Calculations on Zr2TiAu (space group P4/mmm) with r2SCAN yield a conventional cell volume (4 atoms) of 80.15 Å³.
With rVV10, we obtain for Y2CBr2 (space group R-3m) a conventional cell volume (hexagonal axes, 15 atoms) of 359.3 Å³.
Calculations on zincblende CdSe with LDA yield a conventional cell volume of 220.3 Å³ and a number of formula units Z of 4.
Calculations on ZrRuN2 (space group R-3m) with PBEsol yield a conventional cell volume (hexagonal axes, 12 atoms) of 124.2 Å³ and a volume per atom of 10.35 Å³.
With PET-OMat-S (machine-learned potential), we obtain for zincblende SiGe a conventional cell volume of 175.6 Å³ and a number of formula units Z of 4.
With r2SCAN, we obtain for Lu6Co2Ga (space group Immm) a conventional cell volume of 794.2 Å³ and a number of atoms in the cell of 36.
With r2SCAN, we obtain for CuAlTeS (space group Cc) a conventional cell volume of 359.4 Å³, a number of formula units Z of 4 and a volume per atom of 22.46 Å³.
Calculations on rocksalt EuO with BEEF-vdW yield a conventional cell volume (8 atoms) of 135.2 Å³.
Calculations on NiFe(CN)4 (space group Cmmm) with r2SCAN yield a conventional cell volume of 333.0 Å³, a number of atoms in the cell of 20 and a volume per atom of 16.65 Å³.
With r²SCAN+rVV10, we obtain for Mo4Te3 (space group Cccm) a conventional cell volume (56 atoms) of 1290 Å³.
With HSE06, we obtain for NaBC2O6 (space group P-4m2) a conventional cell volume (Z = 1) of 112.6 Å³.
Calculations on Au2HgSiS3Te (space group Cm) with HSE06 yield a conventional cell volume of 422.8 Å³ and a number of formula units Z of 2.
With r2SCAN, we obtain for Ag5BiO5 (space group C2/m) a conventional cell volume (22 atoms) of 320.6 Å³.
Calculations on Co8(AsPO7)(P2O7)3 (space group P1) with r²SCAN+U yield a conventional cell volume of 493.7 Å³ and a number of atoms in the cell of 44.
Calculations on Sc2BiAlO6 (space group R3) with PBEsol yield a conventional cell volume (hexagonal axes) of 344.9 Å³, a number of formula units Z of 3 and a volume per atom of 11.50 Å³.
With r²SCAN+rVV10, we obtain for NbFeNiAs (space group Pnma) a conventional cell volume (Z = 4) of 216.3 Å³.
Calculations on HfTaSe4 (space group P2/m) with LDA yield a conventional cell volume (Z = 1) of 130.5 Å³.
Calculations on perovskite LaInO3 with r²SCANh yield a conventional cell volume of 279.4 Å³ and a number of atoms in the cell of 20.
With LDA, we obtain for Mn2S3 (space group R-3c) (remark: not the ground state) a conventional cell volume (hexagonal axes, 30 atoms) of 419.3 Å³.
Calculations on CaScPO (space group Pmma) with PBEsol yield a conventional cell volume (Z = 2) of 153.6 Å³.
With r²SCAN+U, we obtain for V2O3F3 (space group P1) a conventional cell volume of 296.2 Å³, a number of formula units Z of 3 and a volume per atom of 12.34 Å³.
With OFR2, we obtain for Sc2RuNi (space group P4/mmm) a conventional cell volume of 62.99 Å³ and a number of atoms in the cell of 4.
Calculations on Ti2ZnGe (space group P4/mmm) with LDA yield a conventional cell volume (4 atoms) of 57.82 Å³ and a volume per atom of 14.45 Å³.
With r2SCAN, we obtain for Au2AgIn2Sn (space group P-4m2) a conventional cell volume of 138.9 Å³ and a number of formula units Z of 1.